Formula & Symmetry & Method & Result \\
\hline
TaMoC & C2/m & DFT-r2SCAN & energy above hull (E$_{hull}$) 54 meV atom⁻¹; atomization energy per atom 7.48 eV atom⁻¹; density of states at the Fermi energy 0.37 per eV per atom; bare Sommerfeld coefficient 2.58 mJ/(mol K²); mass density 12.16 g/cm3; formation energy per atom including spin-orbit coupling -0.416 eV atom⁻¹ \\
NiSnBi & #166 & r2SCAN+rVV10 & energy above hull (E$_{hull}$) 101 meV atom⁻¹; atomization energy per atom 3.70 eV atom⁻¹; density of states at the Fermi energy 0.32 per eV per atom; bare Sommerfeld coefficient 2.28 mJ/(mol K²); mass density 9.38 g/cm3; formation energy per atom including spin-orbit coupling -0.045 eV atom⁻¹ \\
Zr$_{3}$Mn$_{3}$Ge$_{2}$Si & #189 & DFT-r2SCAN & energy above hull (E$_{hull}$) 0.0 meV atom⁻¹; atomization energy per atom 5.09 eV atom⁻¹; density of states at the Fermi energy 0.40 per eV per atom; bare Sommerfeld coefficient 8.55 mJ/(mol K²); mass density 6.73 g/cm3 \\
La$_{2}$Zn$_{3}$Al$_{6}$ & #189 & DFT-r2SCAN & energy above hull (E$_{hull}$) 28 meV atom⁻¹; atomization energy per atom 3.49 eV atom⁻¹; density of states at the Fermi energy 0.26 per eV per atom; bare Sommerfeld coefficient 6.8 mJ/(mol K²); mass density 4.75 g/cm3 \\
YCuAl$_{3}$ & #62 & DFT-r2SCAN & energy above hull (E$_{hull}$) 29 meV atom⁻¹; atomization energy per atom 4.22 eV atom⁻¹; density of states at the Fermi energy 0.27 per eV per atom; bare Sommerfeld coefficient 3.20 mJ/(mol K²); mass density 4.36 g/cm3 \\
PdAsTe$_{4}$ & #10 & r2SCAN+rVV10 & energy above hull (E$_{hull}$) 80 meV atom⁻¹; atomization energy per atom 3.02 eV atom⁻¹; density of states at the Fermi energy 0.53 per eV per atom; bare Sommerfeld coefficient 7.44 mJ/(mol K²); mass density 7.12 g/cm3; formation energy per atom including spin-orbit coupling -0.104 eV atom⁻¹ \\
Ba4Sr3 & P6/mmm & DFT-r2SCAN & energy above hull (E$_{hull}$) 32 meV atom⁻¹; atomization energy per atom 1.92 eV atom⁻¹; density of states at the Fermi energy 0.84 per eV per atom; bare Sommerfeld coefficient 13.86 mJ/(mol K²); mass density 2.93 g/cm3 \\
MgZr$_{6}$In & #200 & DFT-r2SCAN & energy above hull (E$_{hull}$) 60 meV atom⁻¹; atomization energy per atom 4.88 eV atom⁻¹; density of states at the Fermi energy 0.43 per eV per atom; bare Sommerfeld coefficient 8.08 mJ/(mol K²); mass density 6.31 g/cm3 \\